First-principles data

Ga5RuO4 (gallium ruthenium oxide) (space group #1) was studied in r²SCAN, where its unit-cell volume equals 924.8 Å³ and its number of atoms in the cell equals 80.

F6Li2Si (space group #84) was studied in HSE06, where its unit cell volume (18 atoms) equals 203.6 Å³.

AgNa2YCl6 (silver sodium yttrium chloride) (space group #146) was studied in LDA, where its unit cell volume (hexagonal axes) equals 703.9 Å³ and its number of atoms in the cell equals 30.

Within r²SCAN, Li3LaY2Se6 (lithium lanthanum yttrium selenide) (space group #12) is found to have a unit-cell volume (24 atoms) of 581.0 Å³.

Ca5PtSi2 (calcium platinum silicide) (space group #140) was studied in PBEsol, where its unit cell volume (Z = 4) equals 781.8 Å³.

wurtzite-derived N2SiZn was studied in PET-OMAD-S (machine-learned potential), where its volume of the unit cell (Z = 4) equals 164.4 Å³.

Within HSE06, SiGe (space group Fmmm) is found to have a unit cell volume of 362.5 Å³ and a number of formula units Z of 8.

Within MACE-MPA-0 (machine-learned potential), the Ni-Pd-Sn compound NiPd2Sn4 (space group #8) is found to have a volume of the conventional unit cell of 284.3 Å³ and a number of formula units Z of 2.

Within rVV10, CH3N3O2Se (space group P-1) is found to have a unit cell volume (Z = 2) of 235.8 Å³ and a volume per atom of 11.79 Å³.

the Ca-Rh-In compound CaRhIn2 (space group #63) was studied in r²SCAN, where its volume of the unit cell equals 355.4 Å³, its number of atoms in the cell equals 16 and its volume per atom equals 22.21 Å³.

Within PET-OMat-S (machine-learned potential), the Nb-V-Pt compound NbVPt8 (space group #65) is found to have a cell volume (20 atoms) of 311.0 Å³ and a volume per atom of 15.55 Å³.

Within r²SCAN, Zr2Si (zirconium silicide) (space group #140) is found to have a unit cell volume of 232.8 Å³ and a number of formula units Z of 4.

Within r²SCAN, S3SeSr5Te (space group #8) is found to have a volume of the unit cell of 603.4 Å³ and a number of formula units Z of 2.

GeSeSnTe (space group #160) was studied in PET-MAD-S 1.6 (machine-learned potential) (remark: doubtful: it relaxed to a cell whose proportions differ from the given one's by over 8%), where its unit cell volume (hexagonal axes) equals 341.4 Å³ and its number of atoms in the cell equals 12.

YFeInGaN4 (space group P21) was studied in r²SCAN, where its conventional cell volume (Z = 2) equals 220.6 Å³.

HfLi2S2Se (space group #12) was studied in PBEsol, where its unit-cell volume equals 493.1 Å³ and its number of formula units Z equals 4.

Within r2SCAN+rVV10, Cs2AgFeBr6 (cesium silver iron bromide) (space group #164) is found to have a volume of the unit cell (10 atoms) of 317.2 Å³ and a volume per atom of 31.72 Å³.

Within SevenNet-l3i5 (machine-learned potential), GePd2Si (space group #31) is found to have a volume of the unit cell of 127.5 Å³ and a number of atoms in the cell of 8.

Tl2Y2Te3Se (space group P3m1) was studied in r2SCAN+rVV10, where its volume of the conventional unit cell equals 261.4 Å³ and its number of formula units Z equals 1.

Co3GeRuSi3 (space group #146) was studied in PBEsol, where its unit-cell volume (hexagonal axes, 24 atoms) equals 277.1 Å³.

NbWC (niobium tungsten carbide) (space group #156) was studied in PBEsol, where its unit cell volume equals 39.01 Å³ and its number of atoms in the cell equals 3.

the Al-Sc-In compound AlSc2In (space group #123) was studied in r²SCAN, where its volume of the unit cell equals 83.43 Å³, its number of formula units Z equals 1 and its volume per atom equals 20.86 Å³.

Within HSEsol, wurtzite-derived N3PZn2 is found to have a cell volume V of 245.8 Å³ and a number of atoms in the cell of 24.

Within Stillinger-Weber (force field), CdHg4SeS2Te2 (space group Cm) is found to have a cell volume of 577.6 Å³, a number of atoms in the cell of 20 and a volume per atom of 28.88 Å³.

Within r2SCAN+D3(BJ), Bi2O4Sr3Te2 (space group #166) is found to have a unit cell volume (hexagonal axes, Z = 3) of 715.6 Å³.

GeHfTe (space group #129) was studied in PET-OMAD-S (machine-learned potential), where its cell volume V equals 124.8 Å³ and its number of atoms in the cell equals 6.

Ge3N8Sn3 (space group #174) was studied in PBEsol, where its unit cell volume equals 199.0 Å³, its number of formula units Z equals 1 and its volume per atom equals 14.21 Å³.

Within r²SCAN, Lu6In2O (lutetium indium oxide) (space group #225) is found to have a volume of the unit cell (36 atoms) of 833.4 Å³.

SrCd2Si2 (strontium cadmium silicide) (space group #139) was studied in PBEsol, where its volume of the unit cell equals 219.3 Å³, its number of formula units Z equals 2 and its volume per atom equals 21.93 Å³.

Within r²SCAN, Cs6NbF12 (space group R-3) is found to have a cell volume V (hexagonal axes) of 1636 Å³ and a number of formula units Z of 3.

Within PET-OMat-S (machine-learned potential), the Ir-Cu compound IrCu8 (space group #139) is found to have a conventional cell volume (18 atoms) of 219.7 Å³.

Within BEEF-vdW, CSi (space group #187) is found to have a volume of the conventional unit cell (Z = 2) of 59.46 Å³.